r2SCAN meta-GGA gives Hf6ZnBi2 (P-62m) a ρλ figure of merit along the worst transport axis of 68.4 ×10⁻¹⁶ Ω m².
r2SCAN meta-GGA predicts that the Sr-Ni-Al compound Sr2Ni3Al9 (C2/c, monoclinic) has a ρλ figure of merit along the worst transport axis of 64.9 ×10⁻¹⁶ Ω m².
r2SCAN meta-GGA predicts that Rh2PdGa2 (P4/mbm) has a ρλ figure of merit along the worst transport axis of 15.7 ×10⁻¹⁶ Ω m².
r2SCAN meta-GGA gives Re2PuSiC (Cmcm, orthorhombic) a ρλ figure of merit along the worst transport axis of 44.8 ×10⁻¹⁶ Ω m².
r2SCAN meta-GGA gives LiLa2Pt4Si3 (P-4m2) a ρλ figure of merit along the worst transport axis of 42.5 ×10⁻¹⁶ Ω m².
r2SCAN meta-GGA predicts that Y3Co2Si4 (yttrium cobalt silicide) (C2/m, monoclinic) has a ρλ figure of merit along the worst transport axis of 53.9 ×10⁻¹⁶ Ω m².